| formula | space group | functional | remark | result |
|---|---|---|---|---|
| Ag₄CaBa | P6/mmm, No. 191 | r2SCAN meta-GGA | - | unit cell volume 158.5 Å³; number of formula units Z 1 |
| RuP₄ | C222₁, No. 20 | DFT (PBEsol) | - | unit cell volume 304.8 Å³; number of atoms in the cell 20 |
| ScLuYLaO₆ | R3, No. 146 | DFT (PBEsol) | - | unit cell volume (hexagonal axes, 30 atoms) 467.3 Å³; volume per atom 15.58 Å³ |
| Cr₂SbBr₂I | Pmm2, No. 25 | DFT-LDA | - | unit cell volume (6 atoms) 150.7 Å³ |
| half-Heusler CoTiAs | F4̄3m, No. 216 | PET-OMat-S+D3(BJ) (machine-learned potential) | - | unit cell volume (12 atoms) 170.0 Å³ |
| Ba4CaMg3Ge4 | Pm | PET-OMAD-S (machine-learned potential) | - | unit cell volume (Z = 1) 343.4 Å³ |
| Mn₄CaEuP₄ | P2/m, No. 10 | MACE-MPA-0 (machine-learned potential) | - | unit cell volume (10 atoms) 170.4 Å³ |
| ZnLiSb | P6₃mc, No. 186 | PET-OMat-S (machine-learned potential) | - | unit cell volume 124.4 Å³; number of atoms in the cell 6 |
| FeMnS₂ | P4̄m2, No. 115 | rVV10 | doubtful | unit cell volume 71.96 Å³; number of formula units Z 1 |
| NiPdSi | P4/nmm, No. 129 | r2SCAN meta-GGA | - | unit cell volume (Z = 2) 75.40 Å³ |
| RhBa₃O₆ | C2/m, No. 12 | DFT (PBEsol) | not the ground state | unit cell volume (Z = 2) 324.9 Å³ |
| ordered Si₀.₁₂₅Ge₀.₈₇₅ | Pmm2, No. 25 | GFN1-xTB (tight binding) | - | unit cell volume (8 atoms) 192.3 Å³ |
| 4H-Au | P6₃/mmc, No. 194 | DFT (PBEsol) | doubtful | unit cell volume (4 atoms) 67.98 Å³ |
| CeTl₂Br₆ | R3̄, No. 148 | r2SCAN+rVV10 | - | unit cell volume (hexagonal axes) 921.0 Å³; number of formula units Z 3 |
| C3GeSi10 | R3m | SevenNet-l3i5 (machine-learned potential) | - | unit cell volume (hexagonal axes) 673.1 Å³; number of atoms in the cell 42 |
| Ag₃ZnPt₄La₂ | C222, No. 21 | HSE06 hybrid DFT | - | unit cell volume 412.7 Å³; number of formula units Z 2 |